DFT results

When MgPdGa5 in No. 123 is calculated with r2SCAN (remark: metallic, and in good metals electrons carry most of the heat), the ratio of bulk modulus to shear modulus is 5.08, the vl is 3.88 km s⁻¹, the transverse acoustic velocity is 1.53 km s⁻¹, the mean sound speed is 1.74 km s⁻¹, the Debye temp. is 199 K and the κ_min is 0.57 W/m-K.

When Rb3SeO4F in No. 215 is calculated with SevenNet-0 (machine-learned potential), the frequency of the lowest Γ-point optical mode (negative values denote imaginary frequencies) is 30.75 1/cm.

When Gd4Zr3O12 in P-1 is calculated with r2SCAN, the r.m.s. amplitude of vibration of gadolinium parallel to the a axis at 298 K is 0.064 Å, the rms vibrational amplitude of Gd in the b direction at 298 K is 0.065 Å, the rms displacement of Gd along c at 298 K is 0.065 Å, the r.m.s. amplitude of vibration of zirconium parallel to the a axis at 298 K is 0.060 Å, the rms vibrational amplitude of Zr in the b direction at 298 K is 0.063 Å and the rms displacement of Zr along c at 298 K is 0.065 Å.

We ran r2SCAN with spin–orbit coupling on Cu2CdO4 in I41/amd (remark: The undoped crystal's own electrons and holes change the coefficient by 10 μV/K or more up to 10¹⁹ per cm³ at 600 K and up to 10²⁰ at 900 K, and the second set's often at heavier doping and lower temperature too. Those values, of which some even have their sign reversed, hang on the gap, and on giving electrons and holes the same relaxation time. r2SCAN usually makes a gap too narrow. HSE06 gives these bands a gap of 2.40 eV) and found that its carrier concentration n = p in the undoped material at 600 K is 4.6e+17 cm⁻³ and its carrier concentration n = p in the undoped material at 900 K is 1.1e+19 cm⁻³.

We ran r2SCAN+rVV10 on P6_3/mmc Ti2InN(0001)/Pm-3m LaAlO3(110) (remark: this method failed a lab check: work of separation) and found that its work of separation (WoS) is 2.51 J m⁻².

When Cs2PbNpS4 in No. 10 is calculated with r2SCAN+rVV10, the Np 5f orbital occupancy per atom is 3.9, the band center ε_5f − E_VBM of occupied Np states is -0.90 eV, the S 3p orbital occupancy per atom is 4.8 and the band center ε_3p − E_VBM of occupied S states is -2.05 eV.

When a (130)-oriented surface of Ti3TlN in No. 63 is calculated with r2SCAN, the WF is 3.91 eV.

When CuUI6 in No. 5 is calculated with r2SCAN+U+rVV10, the energy above hull (E_hull) is 0.0 meV/atom, the density ρ is 5.65 g/cc and the ΔHf (incl. SOC) is -0.791 eV atom⁻¹.

We ran LDA on Tl2SeCl4Br2 in No. 139 (+3% biaxial strain in the (001) plane, other dimensions held) (remark: doubtful) and found that its directionally averaged hole effective mass (harmonic mean) is 1.440 m₀.

We ran r2SCAN on Ba2Pd6SnGe in No. 12 and found that its colour parameter L* is 76, its color coordinate a* is 0.00, its colour coordinate b* is -3 and its CIE 1976 a,b chroma is 3.

We ran LDA on CsLaIn2I6 in No. 146 (-0.8% biaxial strain in the (0001) plane) and found that its cell volume per atom is 45.3 Å³/atom.

When LiHgNpCl6 in No. 149 is calculated with r2SCAN+rVV10, the cell volume per atom is 25.1 Å³/atom.